First-principles data

## PdSiS3 (C2/m)
rev-vdW-DF2 results
unit cell volume (Z = 4): 415.0 Å³
volume per atom: 20.75 Å³